Calculated properties

Task: estimate the r2SCAN meta-GGA result for Nb3FeRh2 (P4/mmm, no. 123) (remark: doubtful).
Answer: cell volume (6 atoms) 92.05 Å³

Task: estimate the PET-OMAD-S (machine-learned potential) result for Cu3Sc3SiSe8 (P-4, no. 81).
Answer: unit-cell volume (15 atoms) 357.4 Å³ and volume per atom 23.83 Å³

Q: What does r2SCAN meta-GGA give for NiCu2O4 (I41/a, no. 88)?
A: The conventional cell volume (Z = 4) is 266.8 Å³.

Task: estimate the r²SCAN+D3(BJ) result for C20H10N2 (P-1, no. 2).
Answer: unit-cell volume (Z = 2) 636.4 Å³ and volume per atom 9.944 Å³